Simulation summary

According to DFT (r2SCAN), VRuRh$_2$ (space group P4/mmm) has an energy above hull of 33 meV/atom, a cohesive energy of 5.78 eV/atom, a states at Fermi level of 0.80 per eV per atom, an unenhanced Sommerfeld coefficient of 7.52 mJ/(mol K²) and a density of 11.07 g/cm³. At the DFT (r2SCAN) level, TiHf$_2$B$_6$ (space group P6/mmm) shows a lowest optical phonon at the zone centre (negative if imaginary) of 191.6 cm⁻¹, a mean linear thermal expansion coefficient at 300 K of 4.920 10⁻⁶/K, a mean Grüneisen parameter at 300 K of 1.387, a heat capacity at constant pressure at 300 K of 141.84 J/(mol K) and an entropy at 298.15 K of 112.05 J/(mol K).